beta-Sr2SiO4 (space group P21/c), N on O's site, site 4e at 0.29 0.0 0.57 / r2SCAN with HSE06 band edges / emission FWHM at 300 K for electron capture in charge state 0: 0.76 eV
Na3SbO3 (space group I-43m), C on O's site / r2SCAN with HSE06 band edges / emission FWHM at 300 K for hole capture in charge state 0: 0.44 eV
K4GeSe4 (space group P-43n), point defect Al_Ge, 6c lattice site at (0.25, 0.5, 0) in reduced coordinates / r2SCAN+rVV10 with HSE06 band edges / emission FWHM at 300 K for electron capture in charge state 0: 0.53 eV
BeCd3S4 (space group I-42m), point defect S_Cd, 2a (0, 0, 0) / r2SCAN with HSE06 band edges (remark: further charges may be stable) / emission FWHM at 300 K for hole capture in charge state -1: 0.48 eV
dehydroxylated pyrophyllite (Al2Si4O11) (space group P-1), point defect B_Si, atomic position 2i: 0.23, 0.51, 0.7 / r2SCAN+rVV10 with HSE06 band edges (remark: further charges may be stable) / emission FWHM at 300 K for electron capture in charge state 0: 0.79 eV
NbMg2N3 (space group C2/c), point defect Mg_Nb / r2SCAN with HSE06 band edges / emission FWHM at 300 K for electron capture in charge state -2: 0.47 eV
wurtzite CdSe (space group P6_3mc), point defect Cr_Cd / r2SCAN+rVV10 with HSE06 band edges / emission FWHM at 300 K for electron capture in charge state +1: 0.30 eV
monazite-type BiPO4 (space group P21/c), N on O's site, site 4e at 0.35 0.6 0.04 / r2SCAN with HSE06 band edges / emission FWHM at 300 K for electron capture in charge state 0: 0.75 eV
GeSb4S7 (space group P2_1/m), point defect Sb_i / r2SCAN+rVV10 with HSE06 band edges (remark: further charges may be stable) / emission FWHM at 300 K for hole capture in charge state -1: 0.28 eV
kyanite (Al2SiO5) (space group P-1), point defect V_O, atomic position 2i: 0.44, 0.72, 0.94 / r2SCAN with HSE06 band edges (remark: further charges may be stable) / emission FWHM at 300 K for electron capture in charge state +1: 0.93 eV
ordered InAs0.25P0.75 (space group P-43m), point defect V_In / r2SCAN+rVV10 with HSE06 band edges / emission FWHM at 300 K for electron capture in charge state +3: 0.30 eV
CaGeO3 (space group P-1), N on O's site, site 2i at 0.2 0.98 0.38 / r2SCAN with HSE06 band edges (remark: further charges may be stable) / emission FWHM at 300 K for electron capture in charge state 0: 0.71 eV
Ba2GeSb4S10 (space group P4_2/mbc), point defect V_S, atomic position 16i: 0.02, 0.32, 0.13 / r2SCAN+rVV10 with HSE06 band edges (remark: further charges may be stable) / emission FWHM at 300 K for electron capture in charge state +2: 0.45 eV
α-TaBiO4, point defect N_O, Wyckoff position 8e at (0.08, 0.1, 0.91) / r2SCAN with HSE06 band edges (remark: further charges may be stable) / emission FWHM at 300 K for electron capture in charge state 0: 0.66 eV
orthorhombic ZrCaO3 (space group Pnma), point defect Ca_Zr / r2SCAN with HSE06 band edges (remark: further charges may be stable) / emission FWHM at 300 K for electron capture in charge state -1: 0.71 eV
LaSb3O9 (space group Cmcm), point defect V_O, Wyckoff position 16h (0.2, 0.11, 0.1) / r2SCAN with HSE06 band edges (remark: further charges may be stable) / emission FWHM at 300 K for hole capture in charge state 0: 0.66 eV
CaO2 (space group C2/c), O vacancy / r2SCAN with HSE06 band edges / emission FWHM at 300 K for electron capture in charge state -1: 0.78 eV
Zr3O3N2 (space group Cm), point defect V_N, 2a (0.56, 0, 0.36) / r2SCAN with HSE06 band edges (remark: further charges may be stable) / emission FWHM at 300 K for electron capture in charge state +3: 0.54 eV
V3LaO9 (space group P2_1/m), point defect N_O, 4f site at (0.39, 0.59, 0.56) / r2SCAN with HSE06 band edges (remark: further charges may be stable) / emission FWHM at 300 K for electron capture in charge state 0: 0.59 eV
Cr2GaRbO8 (space group C2/m), point defect Ni_Ga / r2SCAN with HSE06 band edges / emission FWHM at 300 K for electron capture in charge state 0: 0.62 eV
AlLaO3 (space group Cmcm), point defect Sm_La, Wyckoff position 8e at (0.33, 0, 0) / r2SCAN with HSE06 band edges / emission FWHM at 300 K for electron capture in charge state +1: 0.72 eV
BaMo4O16P2 (space group I-42m), point defect K_Ba / r2SCAN with HSE06 band edges (remark: further charges may be stable) / emission FWHM at 300 K for electron capture in charge state 0: 0.66 eV
Al2CS (space group I-42d), point defect C_S / r2SCAN with HSE06 band edges (remark: further charges may be stable) / emission FWHM at 300 K for hole capture in charge state -2: 0.39 eV
M'-YTaO4 (space group P2/c), Mg on Y's site / r2SCAN with HSE06 band edges / emission FWHM at 300 K for electron capture in charge state 0: 0.74 eV
ScLiO2 (space group I4_1/amd), point defect Li_Sc / r2SCAN with HSE06 band edges / emission FWHM at 300 K for electron capture in charge state -1: 0.75 eV
orthorhombic Mo3Lu2O12, point defect Zr_Lu / r2SCAN with HSE06 band edges (remark: further charges may be stable) / emission FWHM at 300 K for hole capture in charge state 0: 0.47 eV
Nb3KO8 (space group Cmcm), point defect O_i / r2SCAN with HSE06 band edges / emission FWHM at 300 K for electron capture in charge state +1: 0.82 eV
Cu2CdGeTe2S2 (space group C2), Er on Cd's site / r2SCAN with HSE06 band edges (remark: further charges may be stable) / emission FWHM at 300 K for hole capture in charge state -1: 0.25 eV
MgBaAsF (space group P4/nmm), point defect As_F / r2SCAN with HSE06 band edges (remark: further charges may be stable) / emission FWHM at 300 K for electron capture in charge state +1: 0.38 eV
delafossite RhCuO2 (space group R-3m), point defect V_O / r2SCAN with HSE06 band edges (remark: further charges may be stable) / emission FWHM at 300 K for hole capture in charge state -1: 0.22 eV
ordered Ba0.25Sr0.75F2 (space group Pm-3m), point defect S_F / r2SCAN with HSE06 band edges (remark: further charges may be stable) / emission FWHM at 300 K for hole capture in charge state -1: 0.60 eV
BaGa2Se4 (space group Cccm), F on Se's site, site 8l at 0.24 0.91 0 / r2SCAN+rVV10 with HSE06 band edges / emission FWHM at 300 K for hole capture in charge state 0: 0.56 eV